Tl2YScTe4 (P2/m); r²SCAN + spin-orbit coupling; valence spin splitting: 0.00 meV; valence spin splitting coefficient α: 0.00 eV Å; conduction spin splitting: 0.00 meV; conduction spin splitting coefficient α: 0.00 eV Å
hexagonal TiAuAl (#189); PBEsol; volume: 16.3 Å³/atom
hedenbergite (CaFeSi2O6); HSE06, on the structure from r²SCAN+U, of the electrons alone, at long wavelengths; birefringence: 0.029; refractive index: 1.733 [measured: size of the birefringence = 0.027 (hedenbergite, at 589 nm), refractive index = 1.73 (hedenbergite, at 589 nm, single value)]
cubic Ba2TmRuO6 (#225), at 600 K; r2SCAN; median free path (heat carriers): 11 nm; median speed (heat carriers): 2.8 km/s; median lifetime (heat carriers): 4.8 ps
Nb3Ru (Fm-3m); r2SCAN; formation energy: -0.23 eV/atom
crystalline NbAlC2/HfO2; r2SCAN (remark: a learned potential made the glass; this method failed its lab check); effective work function: 3.546 eV
filled skutterudite YbCo4P12; r2SCAN; elastic constant (C11): 318 GPa; elastic constant (C12): 65.0 GPa; elastic constant (C44): 105 GPa
NbV4Fe5 (P4/mmm), (110) surface, 7.9 Å film; PBEsol; calculated band gap: 0.00 eV
monoclinic LaGaSe2 (#4), +3% biaxial strain in the (001) plane; LDA; energy relative to the unstrained cell: 16.13 meV/atom; mean in-plane stress, positive in tension: 3.595 GPa
NaSbO2 (C2/c); r2SCAN; mean on site force constant (Na): 44 N/m; mean on site force constant (Sb): 323 N/m; mean on site force constant (O): 170 N/m
ScMg2 (C2/m); r2SCAN; formation energy: -0.02 eV/atom
monoclinic SrYAuS3 (#11); r2SCAN; formation energy: -1.79 eV/atom
monoclinic W2AlInS8 (#8); HSE12s; onset of strong absorption (10 per μm): 1.427 eV; reflectance at 589 nm: 43.94 %; refractive index at 589 nm: 4.064; extinction coefficient at 589 nm: 1.831; refractive index at 193 nm: 2.287; extinction coefficient at 193 nm: 1.527
RbGaTe2 (I4/mcm); HSE06; calculated least direct gap: 1.88 eV; calculated band gap with spin-orbit coupling: 1.27 eV; calculated least direct gap with spin-orbit coupling: 1.87 eV
LaO(NO3) (Pcca); r²SCAN+rVV10; hole density of states mass: 5.1 m_e; effective density of valence states at 300 K: 2.9e+20 per cm³; distance to the next valence band: 0.00 eV
monoclinic TiGe2O6 (#15), O vacancy defect (Vac_{O}), site 8f at 0.14 0.23 0.24; r²SCAN with HSE06 band edges; transition level above valence band (+2/0): 3.16 eV; transition level below conduction band (+2/0): 1.97 eV; transition level above valence band (0/-1): 4.24 eV; transition level below conduction band (0/-1): 0.88 eV
Mg3BiSb (P21/m); r²SCAN+rVV10; elastic constant (C46): 0.4 GPa
monoclinic ordered NbMo2.5W2.5 (#13), 2 + 2 superlattice; r2SCAN; volume: 16.1 Å³/atom
monoclinic NpZrS4 (#12); r²SCAN+rVV10; energy above hull: 109 meV/atom; cohesive energy: 5.61 eV/atom; density: 5.03 g/cm³; formation energy with spin-orbit coupling: -1.746 eV/atom
TaTe3 (Cmcm); r2SCAN; electron phonon coupling lambda: 0.51; three lowest branches share of lambda: 19 %; superconducting temperature: 0.82 K; superconducting temperature anisotropic: 0.94 K; superconducting temperature by McMillan's formula: 0.95 K; superconducting temperature by Allen and Dynes formula: 0.97 K
rhombohedral ordered W0.6Mo0.4 (#166); MS-PBEl; density of states within about 0.2 eV of the Fermi level: 0.471 states/eV per atom
monoclinic RbAlP (#12), -0.8% uniaxial strain along [010]; GLLB-SC; calculated band gap: 1.73 eV
hexagonal Y3PdGa5 (#189); r2SCAN; interband ε2 (3 eV): 19; interband ε2 (5 eV): 8.6
monoclinic Al3AsTe3 (#8), at 600 K; r²SCAN+rVV10; median speed (heat carriers along the worst direction): 1.2 km/s; median lifetime (heat carriers along the worst direction): 16 ps
cubic TaN(100) with a Ni3N(11-21) overlayer; r²SCAN+rVV10; work of separation: 3.15 J/m²; shortest distance across: 1.97 Å; contact potential: 2.08 eV
orthorhombic La11Rh4In9 (#65); r2SCAN; formation energy: -0.76 eV/atom
orthorhombic Mg2AsN3 (#64); HSE06; calculated smallest direct gap: 3.238 eV
triclinic AgCu2Cl6 (#2); r²SCAN+rVV10; elastic constant (C44): 17.5 GPa; elastic constant (C55): 9.5 GPa; elastic constant (C66): 16.6 GPa; elastic constant (C14): 3.1 GPa; elastic constant (C15): 0.2 GPa; elastic constant (C16): 3.3 GPa
cubic TlAg3TiTe4 (#215); r²SCAN+rVV10; energy above hull: 85 meV/atom; cohesive energy: 3.28 eV/atom; density: 6.07 g/cm³; formation energy with spin-orbit coupling: -0.288 eV/atom
orthorhombic Pd4GaBi (#53); r2SCAN; colour CIELAB (L*): 80; colour CIELAB (a*): 0.00; colour CIELAB (b*): 3; colour CIELAB (C*): 3
tetragonal Fr2NbAtBr5 (#107); r²SCAN+rVV10; energy above hull: 11 meV/atom; density: 5.66 g/cm³; formation energy with spin-orbit coupling: -1.426 eV/atom
MnPd2Au2 (C2/m); r2SCAN; plasma frequency: 3.90 eV; rms Fermi velocity: 5.38 ×10⁵ m/s; resistivity times mean free path: 18.5 ×10⁻¹⁶ Ω m²; lowest plasma frequency: 3.45 eV; highest plasma frequency: 4.16 eV; resistivity times mean free path along best axis: 16.8 ×10⁻¹⁶ Ω m²